Computed values

Crystal  Symmetry  Case  Functional  Remark  Result
Ca5B3N6  Im-3m  -  r²SCAN  -  bulk modulus B$_0$ 96 GPa
Li2(OH)I  Pnma  Ho on Li's site, in the growth that favours it most  r²SCAN with HSE06 band edges  -  defect formation energy with E$_F$ halfway between the VBM and CBM 4.82 eV
CsKAg$_2$O$_4$  C2, #5  -3% biaxial strain in the (001) plane  r²SCAN  -  static dielectric constant 6.7
InTi2Mo  P4/mmm  -  LDA  -  DOS near E$_F$ (about ±0.2 eV) 0.732 states/eV per atom; avg. Fermi velocity v$_F$ 3.158 10⁵ m/s
wurtzite-stannite copper cadmium germanium sulfide  -  -  r²SCAN  -  upper-bound estimate of the polarization reversal barrier E$_b$ 210 meV/atom; polar well depth ΔE per atom (upper bound) 210 meV/atom; energy of the nonpolar reference structure relative to the polar phase 210 meV/atom
Ag$_2$SnSe$_3$  Fdd2, #43  -  r²SCAN+rVV10  -  shortest Sn–Se distance 2.52 Å; shortest Ag–Se distance 2.55 Å
CsCr2Cl6  P-31m  -  r²SCAN+U+rVV10 shifted to the HSE06 gap  -  calculated optical absorption onset relative to E$_g$ 0.01 eV; photon energy at which the direct absorption coefficient reaches 10 μm⁻¹ 0.60 eV; α$_{direct}$ at λ = 589 nm 0.00 per μm; ideal solar cell efficiency for a 0.5 μm thick absorber with direct absorption only 5.2 %
CuCdHgGaTe4  I-4  -  WC  -  calculated band gap E$_g$ 0.00 eV
AlV$_3$O$_9$  C2/c, #15  holes in the valence band  r²SCAN + SOC  The holes are so heavy that they may hop rather than move in bands, which the calculation assumes  absolute Seebeck coefficient S(T = 600 K) at doping level N = 1e+18 cm⁻³ 789 μV K⁻¹; absolute Seebeck coefficient S(T = 600 K) at doping level N = 1e+19 cm⁻³ 590 μV K⁻¹; absolute Seebeck coefficient S(T = 600 K) at doping level N = 1e+20 cm⁻³ 391 μV K⁻¹; absolute Seebeck coefficient S(T = 600 K) at doping level N = 1e+21 cm⁻³ 190 μV K⁻¹
Na$_3$AlV$_2$O$_8$  P$\bar{3}$m1, #164  -  r²SCAN  -  formation energy relative to the convex hull 15 meV/atom; atomisation energy per atom 5.37 eV atom⁻¹; ρ$_{calc}$ 3.21 g/cm^3
Sr$_2$Zn$_2$AsP$_2$  C2/m, #12  -  r²SCAN  -  G 40.8 GPa; Young's modulus E 99.6 GPa; Poisson's ratio ν 0.22; ρ$_{calc}$ 4.64 g/cm^3; bulk modulus −V(∂P/∂V) 59.1 GPa; universal anisotropy index (5G_V/G$_R$ + K$_V$/K$_R$ − 6) 0.15
Y$_6$CrGe  P4/mmm, #123  -  r²SCAN  -  net magnetic moment μ 0.14 μB per atom
KB$_5$O$_7$(OH)$_2$·H$_2$O  P2$_1$/c, #14  (110)-oriented surface, terminated by H over BO  r²SCAN+rVV10  -  height of occupied surface states above the valence-band maximum (VBM) 0.59 eV; unoccupied surface-state depth (E$_c$ − E$_{ss}$) 0.21 eV; mean in-plane tensile surface stress 0.1 N/m
CaNbF$_6$  P$\bar{1}$, #2  -  HSE06  -  largest absolute integrated magnetization in any Nb atomic sphere 0.50 μB
CaMg$_2$N$_2$(10$\bar{1}$1)/SrMg$_2$N$_2$(10$\bar{1}$1) interface, coincidence cell 3  -  -  r²SCAN+rVV10  -  interfacial work of separation 2.19 J/m²; smallest cross-interface atomic separation 2.12 Å; interface dipole 0.467 eV
barium dysprosium niobate  Fm$\bar{3}$m, #225  v$_\text{O}$ center, in the growth that favours it most  r²SCAN with HSE06 band edges  further charges may be stable; The perfect crystal gains by a distortion that a defect or a carrier set off in another calculation, so it is probably unstable at 0 K, and these numbers are for the undistorted form  defect formation energy with E$_F$ halfway between the VBM and CBM -1.67 eV